DFT results

With r2SCAN+rVV10, we obtain for wurtzite HgTe a real part ε_1 of the complex permittivity for 633 nm light of 12 and an imaginary part of the dielectric function at 633 nm of 6.9.
With r2SCAN meta-GGA, we obtain for Ho2RhGe2 in C2/m a real part ε_1 of the complex permittivity for 633 nm light of 3.6 and an imaginary part of the dielectric function at 633 nm of 16.
With r2SCAN meta-GGA, we obtain for TiW4Cr in C2/m a real part ε_1 of the complex permittivity for 633 nm light of 1.1 and an imaginary part of the dielectric function at 633 nm of 26.
Calculations on TiVC in Pnma with r2SCAN meta-GGA yield a real part ε_1 of the complex permittivity for 633 nm light of 5.5 and an imaginary part of the dielectric function at 633 nm of 20.
With r2SCAN meta-GGA, we obtain for YIrCuSi2 in I-4m2 a real part ε_1 of the complex permittivity for 633 nm light of -3.3 and an imaginary part of the dielectric function at 633 nm of 11.
Calculations on Heusler Fe2VGa with r2SCAN meta-GGA yield a real part ε_1 of the complex permittivity for 633 nm light of 8.6 and an imaginary part of the dielectric function at 633 nm of 21.
Calculations on CaMgPd2 in P4/mmm with r2SCAN meta-GGA yield a real part ε_1 of the complex permittivity for 633 nm light of -10 and an imaginary part of the dielectric function at 633 nm of 9.1.
Calculations on Ni3Cu2Ge in Cmmm with r2SCAN meta-GGA yield a real part ε_1 of the complex permittivity for 633 nm light of -8.5 and an imaginary part of the dielectric function at 633 nm of 21.
Calculations on Mg6RhSn2 in P-62m with r2SCAN meta-GGA yield a real part ε_1 of the complex permittivity for 633 nm light of -1.3 and an imaginary part of the dielectric function at 633 nm of 33.
Calculations on Sc3Ni2RhSn3 in P-62m with r2SCAN meta-GGA yield a real part ε_1 of the complex permittivity for 633 nm light of 14 and an imaginary part of the dielectric function at 633 nm of 26.
Calculations on ScZr4P5 in I4/mmm with r2SCAN meta-GGA yield a real part ε_1 of the complex permittivity for 633 nm light of 1.7 and an imaginary part of the dielectric function at 633 nm of 7.9.
Calculations on GeTe in R-3m with r2SCAN+rVV10 yield a real part ε_1 of the complex permittivity for 633 nm light of 21 and an imaginary part of the dielectric function at 633 nm of 15.